rVV10 predicts that the neutral point defect Se$_{S}$ (site 1 of 3) in NbW$_3$S$_6$Se$_2$ in P$\bar{6}$m2 (36-atom simulation cell, with respect to the elemental phases) has an E$_{form}$ of 0.61 eV. r2SCAN with HSE06 band edges predicts that O vacancy in NaPr(SeO4)2 in P-1 (site 2i at 0.44 0.41 0.18) (remark: further charges may be stable; 4f levels left out) has a (0/+) CTL above the VBM of 1.37 eV and a (0/+) CTL below the CBM of 4.41 eV. HSE06+D3 predicts that carbon diselenide (CSe$_2$) in P4$_2$/mnm (under an applied pressure of 4 GPa) has a unit-cell edge length a of 5.010 Å, a c-axis lattice parameter of 5.624 Å, a ρ$_{calc}$ of 3.998 g/cm^3, an average nearest-neighbor distance of 1.678 Å, a d$_{min}$(Se–first shell) of 1.678 Å and a distance from Se to its farthest first-shell neighbor of 1.678 Å. r2SCAN meta-GGA predicts that β-iron monoboride has a calculated E$_{gap}$ of 0.00 eV. When FeB (Pnma) is measured, the band gap is 0 eV (a metal, no gap).